DFT results

Task: estimate the r²SCAN result for orthorhombic UZr2C3 in Immm, no. 71.
Answer: D_calc 9.13 g/cm³, energy relative to competing phases 10 meV/atom, atomisation energy per atom 7.38 eV atom⁻¹ and density of states at the Fermi level 0.54 per eV per atom

Q: What does r²SCAN give for tetragonal CsAgBr3 in I4/mmm, no. 139?
A: The D_calc is 4.92 g/cm³, the atomisation energy per atom is 2.61 eV atom⁻¹ and the density of states at the Fermi level is 0.18 per eV per atom.

Q: What does r²SCAN give for rhombohedral Gd2H4S in R-3m, no. 166?
A: The D_calc is 6.73 g/cm³, the energy relative to competing phases is -23 meV/atom and the atomisation energy per atom is 4.06 eV atom⁻¹.

Task: estimate the r²SCAN result for orthorhombic LiMoO3 in Pnma, no. 62.
Answer: D_calc 4.90 g/cm³, atomisation energy per atom 5.33 eV atom⁻¹ and density of states at the Fermi level 0.285 per eV per atom

Q: What does r²SCAN give for monoclinic NbO2 in P21/c, no. 14?
A: The D_calc is 5.90 g/cm³, the energy relative to competing phases is -22 meV/atom and the atomisation energy per atom is 6.83 eV atom⁻¹.
When NbO2 (I41/a) is measured, the density is 5.9 g/cm³ (X-ray). When NbO2 (tetragonal, I41/a) is measured, the cohesive energy is 6.9272 eV per atom (0 K).

Q: What does r²SCAN give for CeCoNi4 in Cmmm?
A: The D_calc is 8.88 g/cm³, the energy relative to competing phases is 23 meV/atom, the atomisation energy per atom is 4.79 eV atom⁻¹ and the density of states at the Fermi level is 0.73 per eV per atom.

Task: estimate the r²SCAN result for trigonal Li2CoRhS4 in P-3m1, no. 164.
Answer: D_calc 4.21 g/cm³, energy relative to competing phases 13 meV/atom and atomisation energy per atom 4.06 eV atom⁻¹

Q: What does r²SCAN give for tetragonal SrDyTlPb in P4mm, no. 99?
A: The D_calc is 9.17 g/cm³, the energy relative to competing phases is 100 meV/atom and the density of states at the Fermi level is 0.51 per eV per atom.

Q: What does r²SCAN give for orthorhombic CsTaMoO6 in Ima2, no. 46?
A: The D_calc is 5.90 g/cm³, the energy relative to competing phases is -32 meV/atom and the atomisation energy per atom is 6.09 eV atom⁻¹.

Task: estimate the PBEsol result for zircon-type YVO4.
Answer: D_calc 4.290 g/cm³, average nearest-neighbor distance 1.806 angstrom, a-axis length 7.108 angstrom, unit-cell edge length c 6.246 angstrom and avg. NN distance at the Y site (8 neighbors) 2.353 angstrom
Measurements on it find a density of 4.23 g/cm³ (single crystal, 300 K) and a = 7.105, c = 6.29 Å (wakefieldite).

Task: estimate the r²SCAN result for tetragonal NbRuPd2 in P4/mmm, no. 123.
Answer: D_calc 11.24 g/cm³, atomisation energy per atom 5.59 eV atom⁻¹ and density of states at the Fermi level 0.66 per eV per atom

Task: estimate the r2SCAN+rVV10 result for monoclinic SbAsO4 in P21/m, no. 11.
Answer: D_calc 4.94 g/cm³, energy relative to competing phases 30 meV/atom and atomisation energy per atom 4.29 eV atom⁻¹

Task: estimate the r2SCAN+U+rVV10 result for monoclinic RbNaMn2O4 in C2/m, no. 12.
Answer: D_calc 4.80 g/cm³ and energy relative to competing phases 49 meV/atom

Task: estimate the r²SCAN result for RaBaCo2O6 in Pmc21.
Answer: D_calc 6.11 g/cm³, energy relative to competing phases 126 meV/atom and atomisation energy per atom 4.89 eV atom⁻¹

Q: What does r²SCAN give for orthorhombic CeTl in Cmcm, no. 63?
A: The D_calc is 8.89 g/cm³, the energy relative to competing phases is 12 meV/atom, the atomisation energy per atom is 3.45 eV atom⁻¹ and the density of states at the Fermi level is 0.79 per eV per atom.

Q: What does r²SCAN give for tetragonal Na2AlSi in P4/nmm, no. 129?
A: The D_calc is 1.69 g/cm³, the energy relative to competing phases is 28 meV/atom, the atomisation energy per atom is 2.69 eV atom⁻¹ and the density of states at the Fermi level is 0.17 per eV per atom.